r2SCAN meta-GGA predicts that La2LuSi2 (#127) has a reflectivity at 450 nm of 44 %, a reflectivity at 550 nm of 51 %, a reflectivity at 633 nm of 47 % and a reflectivity at 650 nm of 47 %.
r2SCAN meta-GGA gives MoCoP (#11) a Co–P nearest-neighbor distance of 2.16 Å and a Mo–P nearest-neighbor distance of 2.32 Å.
DD-RSH-CAM gives MgCdZn2Se4 (#121) a theoretical energy gap of 2.93 eV.
r2SCAN meta-GGA gives the (20-21) surface of La3MnFeS7 (#173) (remark: may be polar) a γ_surf of 0.72 J m-2.
r²SCAN+U predicts that MnGa4O8 (C2/m) (at 300 K) has a median speed of the phonons responsible for heat conduction along the hardest heat-flow direction of 2.6 km s⁻¹ and a median lifetime of the phonons responsible for heat conduction along the hardest heat-flow direction of 23 ps.
LDA (VWN) predicts that TaPt3 (Pm-3m) has an electronic density of states near the Fermi level (within about 0.2 eV) of 1.298 states/eV per atom and a mean carrier speed at the Fermi energy of 2.517 10⁵ m/s.
r2SCAN meta-GGA gives GdPd2Ga (#62) a site-projected magnetic moment of Gd of 7.10 μ_B.
BEEF-vdW predicts that Y6Mg23 (#225) has a ρ of 2.50 g/cm³, an energy above the lowest-energy combination of other phases of 17 meV atom⁻¹ and a DOS at EF of 0.70 per eV per atom.
HSE06 hybrid DFT predicts that Zr3Pt3As4 (#220) has a theoretical direct gap Eg^dir of 1.73 eV, a theoretical band gap including spin-orbit coupling of 1.53 eV and a theoretical Eg^dir (with SOC) of 1.64 eV.
r²SCAN+rVV10 gives a P42/ncm AuBr(001)/I4/mmm Ca4P2O(001) stack a W_sep of 0.47 J m-2, a minimum distance across the interface d_min of 2.56 Å and an interface dipole of 1.60 eV.
r2SCAN meta-GGA gives VB (#62) an elastic constant C44 of 248 GPa, an elastic constant C55 of 240 GPa and an elastic constant C66 of 291 GPa.
r2SCAN meta-GGA gives NpGe3 (#221) a ⟨V_Bader⟩(Np) of 19.5 Å3 and a ⟨V_Bader⟩(Ge) of 19.1 Å3.
r²SCAN+rVV10 shifted to the HSE06 gap gives C10H8CdCl2N2 (#15) a refractive index n (λ → ∞) of 1.86, a high-frequency dielectric constant of 3.47, a RI at 589 nm of 1.93, a Δn (long-wavelength limit) of 0.435, a Δn(589 nm) of 0.519 and an Abbe value of 16.
HSE06 hybrid DFT gives BaLaAg2Sb2 (#164) (on the lattice of BaLaPd2Sb2) a theoretical energy gap of 0.00 eV.
r2SCAN meta-GGA gives CsBaVO4 (#62) (remark: has imaginary modes; without LO-TO splitting) a highest Γ-point phonon frequency of 864 cm-1.
r2SCAN meta-GGA predicts that Ac3PN5 (#140) has a total spin moment M_spin with spin–orbit coupling (SOC) of 0.96 μB per formula unit.
r2SCAN meta-GGA predicts that Sr2AgAu6Zn (#12) has a 4d orbital population per Ag atom (occupied states) of 9.9, a DOS-weighted average of E − EF over occupied Ag 4d states of -4.86 eV, a 5d orbital population per Au atom (occupied states) of 9.8, a DOS-weighted average of E − EF over occupied Au 5d states of -4.56 eV, a 3d orbital population per Zn atom (occupied states) of 10 and a DOS-weighted average of E − EF over occupied Zn 3d states of -7.61 eV.
r2SCAN meta-GGA gives Ti4Co3Ir (#166) an E_form of -0.58 eV atom⁻¹.
revPBE0 gives TlZnRhI6 (#149) a theoretical smallest direct gap of 2.975 eV, a Voigt–Reuss–Hill shear modulus of 6.10 GPa, an aggregate Young's modulus Y (VRH) of 15.88 GPa, an elastic constant C11 of 32.88 GPa, an elastic constant C12 of 14.34 GPa and an elastic constant C13 of 6.88 GPa.
rSCAN predicts that AlGa3Se6 (P1) (on the lattice of AlGa3S6) has a theoretical energy gap of 1.58 eV.
r²SCAN+rVV10 with HSE06 band edges gives Ama2 Sr2SnS4(100) deposited on P42/mnm GeO2(100) a barrier height for holes going from Sr2SnS4 to GeO2 of 3.41 eV and a barrier height for electrons going from GeO2 to Sr2SnS4 of 3.25 eV.
r²SCAN+rVV10 gives NaAg2TcBr8 (P2/m) a N(EF) of 0.26 per eV per atom.
r²SCAN, against HSE06's band edges gives As on Te's site in ZnBeTe2 (I-42d) an acceptor ionization energy of 0.14 eV and a trap depth of the deepest defect level, relative to the nearest band edge of 0.14 eV.
r²SCAN+U+rVV10 gives Cs5FeO4 (#14) a 5p orbital population per Cs atom (occupied states) of 5.9, a VBM-referenced center of mass of the occupied Cs 5p partial DOS of -8.69 eV, a 3d orbital population per Fe atom (occupied states) of 5.8, a VBM-referenced center of mass of the occupied Fe 3d partial DOS of -4.53 eV, a 2p orbital population per O atom (occupied states) of 5.3 and a VBM-referenced center of mass of the occupied O 2p partial DOS of -1.40 eV.
LDA+SOC predicts that Li2ThBi2 (#164) has an E_form of -0.55 eV atom⁻¹.
HSE06 hybrid DFT gives Cd2SiO4 (#62) a mean atomic volume of 15.7 Å³ per atom.
r2SCAN meta-GGA gives CaIrPd (#74) a ⟨V_Bader⟩(Ca) of 12.8 Å3, a ⟨V_Bader⟩(Ir) of 22.3 Å3 and a ⟨V_Bader⟩(Pd) of 19.6 Å3.
r²SCAN+rVV10 gives PtCo3Si4 (#146) an electronic density of states near the Fermi level (within about 0.2 eV) of 0.424 states/eV per atom.
r²SCAN+rVV10 gives Cs2PbThS4 (P2/m) an elastic constant C11 of 71.4 GPa, an elastic constant C12 of 23.5 GPa, an elastic constant C13 of 26.4 GPa, an elastic constant C22 of 75.8 GPa, an elastic constant C23 of 26.2 GPa and an elastic constant C33 of 70.2 GPa.
optPBE-vdW gives Zn3S2Te (#186) a theoretical width of the largest electronic gap close to EF of 0.289 eV and a theoretical energy gap between occupied and unoccupied states of 0.289 eV.
r²SCAN+rVV10 gives ZnBe3Se4 (#31) a ρ of 4.63 g/cm³, an energy above the lowest-energy combination of other phases of 16 meV atom⁻¹ and an E_coh of 3.92 eV atom⁻¹.
r2SCAN meta-GGA predicts that the (100) surface of SrTa2O6 (#225) (remark: may be polar) has a γ_surf of 1.74 J m-2.